Computed values

Co7Ir in Fm-3m / r2SCAN / density ρ 10.91 g/cm3 / cohesive energy of the solid 5.01 eV/atom / N(E_F) 0.68 per eV per atom
Mg2Ru7O18 in P-1, no. 2 / r2SCAN / elastic stiffness constant C44 94.9 GPa / elastic stiffness constant C55 65.2 GPa / elastic stiffness constant C66 52.8 GPa / elastic stiffness constant C14 14.9 GPa / elastic stiffness constant C15 -4.6 GPa / elastic stiffness constant C16 -16.0 GPa
KSrAsCl6 in P312, no. 149 / HSE06 / calculated direct gap E_g^dir 4.53 eV / calculated band gap including spin-orbit coupling 4.35 eV / calculated smallest same-k valence-to-conduction gap with SOC 4.42 eV
Ca2GdTaO6 in Pc, no. 7 / r2SCAN shifted to the HSE06 gap / refractive index at 16° from [001] at a wavelength of 589 nm 1.96 / refractive index n_b at 589 nm 2.00 / refractive index for 589 nm light polarised at an angle of 18° to the a-axis 2.01
ordered Na3AlAs0.5P1.5 in Cm, no. 8 / PET-OMAD-S+D3(BJ) (machine-learned potential) / volume per atom 21 Å3/atom
C13H15NO4 in P-1 / r2SCAN+rVV10 / C–H nearest-neighbor distance 1.08 angstrom / C–N nearest-neighbor distance 1.28 angstrom / C–C nearest-neighbor distance 1.33 angstrom / C–O nearest-neighbor distance 1.35 angstrom
Sc2Pd3Al9 in C2/c, no. 15 / r2SCAN / elastic stiffness constant C46 3.8 GPa
Rb2GeCl2F4 in C2/m, no. 12 / r2SCAN / n(Cl 3p) per atom summed over filled states 5.5 / centre of gravity of the occupied Cl 3p states with respect to the top of the valence band -0.69 eV / n(F 2p) per atom summed over filled states 5.6 / centre of gravity of the occupied F 2p states with respect to the top of the valence band -2.53 eV
a-Hf0.1818Si0.1818N0.1818O0.4545, substitutional Se impurity at the Si site (Se_Si), mean over sites / r2SCAN (remark: the same calculation in HSE06 failed its lab check in oxides; a learned potential made the glass) / (2+/+) defect level above the top of the valence band 0.32 eV / (+/0) defect level above the top of the valence band 0.22 eV / (0/−) defect level above the top of the valence band 1.58 eV / (2+/0) defect level above the top of the valence band 0.27 eV
Rb3Bi2NpTe6 in C2/m / r2SCAN+rVV10 / magnitude of the Np spin magnetic moment with spin-orbit coupling 3.71 Bohr magnetons
Ag2Bi2S3Se in C2, on the lattice of Ag2Tl2S3Se / evGW0@r2SCAN / calculated lowest direct band-gap energy E_dir 1.121 eV
He in Fm-3m / r2SCAN+SOC / valence-band spin splitting 0.00 meV / valence-band spin-splitting coefficient α 0.00 eV Å / spin splitting Δ_CB 0.00 meV / conduction-band spin-splitting constant α 0.00 eV Å
SrV2O6 in C2/c, electrons / r2SCAN+SOC / S (600 K, doping 1e+18 cm⁻³) -806 uV/K / S (600 K, doping 1e+19 cm⁻³) -608 uV/K / S (600 K, doping 1e+20 cm⁻³) -410 uV/K / S (600 K, doping 1e+21 cm⁻³) -218 uV/K
Sr2P2S6 in P2_1/c, no. 14, at 600 K / r2SCAN / ω at 50% κ_ph accumulation (100 nm grains) 38 cm-1 / ω at 90% κ_ph accumulation (100 nm grains) 86 cm-1
Pnma SrCO3(100) on Fd-3m Si(111) / r2SCAN+rVV10 with HSE06 band edges / valence band offset E_v(SrCO3) − E_v(Si) -3.91 eV / conduction band offset E_c(SrCO3) − E_c(Si) 1.38 eV
Hg3Pt2Ir3Te6 in Cmcm / r2SCAN / density ρ 11.53 g/cm3 / energy above the convex hull of competing phases 80 meV atom⁻¹ / cohesive energy of the solid 3.63 eV/atom / N(E_F) 0.27 per eV per atom